Simulation summary

ordered CoI1.5Cl0.5 (P42nm) by r2SCAN+rVV10 => density 4.60 g cm⁻³, E_hull (compound itself excluded from the hull) 32 meV per atom, E_coh 3.04 eV atom⁻¹
CaPd2AuAs (P4/nmm) by r²SCAN => density 9.06 g cm⁻³, E_coh 4.03 eV atom⁻¹, density of states at the Fermi energy 0.33 per eV per atom
ScAlSi (Pnma) by r²SCAN => density 3.26 g cm⁻³, E_coh 4.68 eV atom⁻¹, density of states at the Fermi energy 0.30 per eV per atom
ordered Na0.5Li0.5BeAs (P-3m1) by r²SCAN => density 3.21 g cm⁻³, E_hull (compound itself excluded from the hull) 13 meV per atom, E_coh 3.21 eV atom⁻¹
LiTiAl2 (I4/mmm) by r²SCAN => density 2.82 g cm⁻³, E_hull (compound itself excluded from the hull) 208 meV per atom, E_coh 3.51 eV atom⁻¹, density of states at the Fermi energy 0.50 per eV per atom
Zr4NiCu (I422) by r²SCAN => density 7.23 g cm⁻³, E_hull (compound itself excluded from the hull) 15 meV per atom, E_coh 5.42 eV atom⁻¹, density of states at the Fermi energy 0.93 per eV per atom
PbSnSe2 (R-3m) by GGA-PBEsol => density 7.343 g cm⁻³, ⟨d_NN⟩ 2.997 Å, length of lattice vector a 4.259 Å, lattice constant c 20.89 Å, ⟨d_NN⟩ (Sn site, 6-fold coordination) 2.980 Å
Cs2NaFe2S4 (C2) by r²SCAN => density 3.47 g cm⁻³, E_hull (compound itself excluded from the hull) -11 meV per atom, E_coh 3.74 eV atom⁻¹
AgScSe2 (R3m) by r²SCAN => density 5.42 g cm⁻³, E_hull (compound itself excluded from the hull) 8 meV per atom, E_coh 4.26 eV atom⁻¹; vs measured: AgScSe2 (orthorhombic, AgErSe2 type, P212121): density 5.33 g/cm³ (X-ray density)
YZr4Pb3Se (Cmcm) by r²SCAN => density 9.18 g cm⁻³, E_hull (compound itself excluded from the hull) 7 meV per atom, E_coh 4.96 eV atom⁻¹, density of states at the Fermi energy 0.48 per eV per atom
pyrochlore Y2V2O7 by r2SCAN+rVV10 => density 5.24 g cm⁻³, E_coh 6.81 eV atom⁻¹
cobalt monoxide (CoO) (Pm-3n) by r2SCAN+U => density 4.25 g cm⁻³, E_hull (compound itself excluded from the hull) 102 meV per atom; vs measured: CoO (CoO(I), NaCl structure, Fm-3m): density 6.4 g/cm³
LaRh2As2 (P4/nmm), treated as non-magnetic by r²SCAN => density 8.83 g cm⁻³, E_coh 5.17 eV atom⁻¹, density of states at the Fermi energy 0.62 per eV per atom
neodymium tetraboride (NdB4) (P4/mbm) by r2SCAN+rVV10 => density 5.79 g cm⁻³, E_hull (compound itself excluded from the hull) -79 meV per atom, density of states at the Fermi energy 0.09 per eV per atom; vs measured: density 5.83 g/cm³ (tetragonal)
MoO3·H2O (C2) by GGA-PBEsol => density 3.58 g cm⁻³; vs measured: H2MoO4 (phase not stated): density 3.112 g/cm³
LiMn2O2(PO4) (P-1) by r2SCAN+U => density 3.96 g cm⁻³
TaMo2SbS6 (C2/m) by optB86b-vdW => density 5.75 g cm⁻³, E_hull (compound itself excluded from the hull) 13 meV per atom, density of states at the Fermi energy 0.04 per eV per atom
AlVN2 (P63/mmc) by r²SCAN => density 5.30 g cm⁻³, E_hull (compound itself excluded from the hull) 127 meV per atom, E_coh 5.83 eV atom⁻¹
cubic lanthanum oxide fluoride (F-43m) by r²SCAN => density 6.10 g cm⁻³, E_coh 6.65 eV atom⁻¹; vs measured: LaOF (CaF2 type, Fm-3m): density 6 g/cm³ (X-ray density from lattice constants, X-ray diffraction)
monoclinic indium(II) selenide (C2/m) by rev-vdW-DF2 => density 6.02 g cm⁻³, E_hull (compound itself excluded from the hull) 5 meV per atom; vs measured: InSe (phase not stated): density 5560 kg/m³, or 5.56 g/cm³
KHfF5 (Pnma) by r²SCAN => density 4.28 g cm⁻³, E_hull (compound itself excluded from the hull) 92 meV per atom, E_coh 5.43 eV atom⁻¹
alpha-beryllia by GGA-PBEsol => density 3.015 g cm⁻³, ⟨d_NN⟩ 1.646 Å, length of lattice vector a 2.696 Å, lattice constant c 4.377 Å, ⟨d_NN⟩ (Be site, 4-fold coordination) 1.648 Å; vs measured: density 3.03 g/cm³ (wurtzite), a = 2.7, c = 4.39 Å (hexagonal)
As8O11 (P1) by r²SCAN => density 3.90 g cm⁻³, E_coh 4.03 eV atom⁻¹
LiPdAuZn (I4/mmm) by r2SCAN+rVV10 => density 11.09 g cm⁻³, E_coh 3.38 eV atom⁻¹, density of states at the Fermi energy 0.24 per eV per atom